Calculated properties

| crystal | symmetry | theory | result |
|---|---|---|---|
| As4Te3 | R-3m | r2SCAN+rVV10 | volume 25.7 Å3/atom |
| Sn3(PO4)2 | P21/c | r2SCAN | stiffness coefficient c44 12.4 GPa; stiffness coefficient c55 12.1 GPa; stiffness coefficient c66 11.0 GPa; stiffness coefficient c15 -0.8 GPa; stiffness coefficient c25 -0.1 GPa; stiffness coefficient c35 -4.1 GPa |